Q: What does PBEsol give for CsRbHfBr6 in I-4 (remark: doubtful)?
A: The average electron effective mass is 1.35 m₀.

Task: estimate the r2SCAN+rVV10 result for C5H6N4O in P21.
Answer: bulk modulus 19 GPa

Task: estimate the r²SCAN result for Cu4Au2Zn in I4/mmm.
Answer: interband ε_2 at 0.5 eV 113, interband ε_2 at 0.75 eV 95, interband ε_2 at 1 eV 56, interband ε_2 at 1.25 eV 29, interband ε_2 at 1.5 eV 15 and interband ε_2 at 2 eV 10

Task: estimate the r2SCAN+U result for Na3CaMgCr3Si8O24 in P2, no. 3.
Answer: magnetization M 0.23 Bohr magnetons per atom

Task: estimate the r²SCAN result for Sr2Pd4Ga3Sb in P-4m2 (remark: metallic, and in good metals electrons carry most of the heat).
Answer: K/G 3.55, v_l 3.98 km s⁻¹, sound velocity v_T (shear mode) 1.80 km s⁻¹, average sound velocity 2.03 km s⁻¹, T_D 220 K and theoretical minimum κ_L 0.56 W m⁻¹ K⁻¹

Q: What does r2SCAN+U give for CsRb2PuBr6 in P21/c?
A: The energy above the convex hull is 24 meV per atom and the density is 4.02 g/cm^3.

Task: estimate the r2SCAN+rVV10 result for HfBr2Cl6 in C2/c, no. 15.
Answer: average Bader charge of Hf 2.46 e, average Bader charge of Br 0.19 e and average Bader charge of Cl -0.48 e

Task: estimate the r²SCAN result for MgPd2PtB in P4/mmm, no. 123.
Answer: bulk modulus 165 GPa

Q: What does r²SCAN give for Ta3SiN4 in Pm-3m, no. 221?
A: The plasma frequency is 8.95 eV, the √⟨v_F²⟩ is 9.60 ×10⁵ m/s and the ρ_0 × λ is 6.04 ×10⁻¹⁶ Ω m².

Task: estimate the PBEsol + spin-orbit coupling result for Hf4GaGe in I422, no. 97.
Answer: EPC constant λ 0.34, share of the total EPC constant due to the three lowest-frequency phonon branches 23 %, T_c 0.00 K, anisotropic T_c 0.00 K, electronic heat capacity coefficient renormalised by electron-phonon coupling 13 mJ/(K² mol of formula units) and density of states at the Fermi level for both spins 0.67 per eV per atom

Task: estimate the r2SCAN+rVV10 result for CdSn2O2BrCl in Cm, no. 8.
Answer: area-normalized exfoliation energy 17.0 meV Å⁻², per-atom exfoliation energy 56 meV per atom and work function difference ΔΦ between the two faces of the monolayer 0.02 eV

Q: What does r²SCAN give for Pt4Si in Cmmm, no. 65?
A: The density is 17.46 g/cm^3, the decomposition energy ΔE_d (compound minus competing phases) is 12 meV per atom, the cohesive energy of the solid is 5.95 eV per atom and the electronic density of states at the Fermi level N(E_F) is 0.72 per eV per atom.

Task: estimate the r²SCAN result for Sr2FeGeN in P2_1/m, no. 11.
Answer: Sr 4d partial density of states at the Fermi level per eV per Sr atom 0.094, Fe 3d partial density of states at the Fermi level per eV per Fe atom 0.18, Ge 4s partial density of states at the Fermi level per eV per Ge atom 0.010, Ge 4p partial density of states at the Fermi level per eV per Ge atom 0.30 and N 2p partial density of states at the Fermi level per eV per N atom 0.13

Task: estimate the PBEsol result for NaLiZnS2 in P3m1, no. 156 (-0.75% (0001) biaxial strain).
Answer: average electron effective mass 0.21 m₀

Task: estimate the r2SCAN+rVV10 result for C13H12Cl2N4OS in P-1.
Answer: electron effective mass m_n* (density of states) 6.1 m₀, 300 K effective density of conduction-band states N_C 3.8e+20 cm^-3, splitting between the lowest and second-lowest conduction bands 0.01 eV, m_h 14 m₀, density of states effective mass of holes 10 m₀ and valence-band effective DOS at 300 K 8.3e+20 cm^-3

Task: estimate the r²SCAN result for PdCuP in F-43m.
Answer: density of states at the Fermi energy 0.48 per eV per atom

Q: What does r2SCAN+rVV10 give for NaCl-type GdBi?
A: The ΔE_f is -1.10 eV per atom.

Q: What does r2SCAN+rVV10 give for CsKS3 in Cmc2_1, no. 36?
A: The V/N is 29.8 Å³/atom.

Q: What does r²SCAN give for amorphous Co78Hf14Nb8 (remark: a learned potential made the glass)?
A: The density is 10.200 g/cm^3, the CN_avg is 12.405, the average bond length is 2.628 Å and the formation energy is -0.010 eV per atom.

Q: What does r2SCAN + spin-orbit coupling give for CuAlTeSe in I2_12_12_1, no. 24 (remark: The undoped crystal's own electrons and holes change the coefficient by 10 μV/K or more up to 10¹⁸ per cm³ at 900 K, and the second set's often at heavier doping and lower temperature too. Those values hang on the gap, and on giving electrons and holes the same relaxation time. r2SCAN usually makes a gap too narrow. HSE06 gives these bands a gap of 1.70 eV)?
A: The undoped electrical conductivity over relaxation time at 600 K is 7.8e-05 ×10¹⁸ per Ω m s and the undoped electrical conductivity over relaxation time at 900 K is 0.0059 ×10¹⁸ per Ω m s.

Q: What does derived from displacements and Berry phases for the dielectric response (r2SCAN) give for Gd9Ti6NbO28 in Pm?
A: The mean wavenumber of the polar vibrational modes is 101 cm-1.

Q: What does r2SCAN + spin-orbit coupling give for RbYSi2O6 in C2/c, no. 15?
A: The magnitude of the valence-band spin splitting is 0.00 meV, the valence-band spin-splitting constant is 0.00 eV Å, the spin-orbit-induced spin splitting in the conduction band is 0.00 meV and the conduction band spin splitting parameter α_c is 0.00 eV Å.

Q: What does r2SCAN+rVV10 give for Ag7Sn3 in C2/m, no. 12?
A: The calculated energy band gap is 0.00 eV.

Task: estimate the r²SCAN result for NbFeRhPt in Pmmm.
Answer: asymmetry parameter of the electric field gradient at Nb 0.98, absolute value of eQV_zz/h at the niobium nucleus 4.02 MHz, highest Nb NQR frequency 0.615 MHz, Fe-site V_zz 4.03 ×10²¹ V/m² and asymmetry parameter of the electric field gradient at Fe 0.27

Q: What does r2SCAN+rVV10 give for TaMo2Te4Se2 in R3m, no. 160?
A: The logarithmic volume derivative of the magnetic moment is 1.26 and the bulk modulus (K) is 33.6 GPa.

Q: What does vdW-DF2 give for Nb3W5 in Im-3m?
A: The V/N is 17.8 Å³/atom.

Q: What does HSE06 + spin-orbit coupling give for n-type carriers in BaNb2V2O11 in R-3m, no. 166?
A: The thermopower at 900 K for a doping level of 1e+18 cm⁻³ is -731 μV K⁻¹, the thermopower at 900 K for a doping level of 1e+19 cm⁻³ is -533 μV K⁻¹, the thermopower at 900 K for a doping level of 1e+20 cm⁻³ is -339 μV K⁻¹ and the thermopower at 900 K for a doping level of 1e+21 cm⁻³ is -164 μV K⁻¹.

Q: What does r2SCAN+U+rVV10 give for C2H14CuF8N2O4V2 in P-1, no. 2?
A: The average Bader charge of F is -0.75 e.

Q: What does r²SCAN give for Mn2TiS4 in C2/m?
A: The vibrational Helmholtz energy A_vib at 50 K is 38 meV per atom, the vibrational Helmholtz energy A_vib at 100 K is 35 meV per atom, the vibrational Helmholtz energy A_vib at 200 K is 20 meV per atom, the vibrational Helmholtz energy A_vib at 298 K is -5 meV per atom, the vibrational Helmholtz energy A_vib at 600 K is -125 meV per atom and the vibrational Helmholtz energy A_vib at 1000 K is -341 meV per atom.

Q: What does r²SCAN give for AuTaF6 in R-3, no. 148?
A: The V/N is 16.0 Å³/atom.

Task: estimate the r²SCAN result for TaNb5Sn2 in P-4m2.
Answer: n(Sn 5p) per atom summed over filled states 2.9 and centroid of the occupied Sn 5p PDOS (E_F = 0) -3.22 eV

Q: What does r²SCAN give for CeU3Np2S6 in C2/m, no. 12?
A: The density of states at the Fermi level with spin-orbit coupling is 0.87 per eV per atom.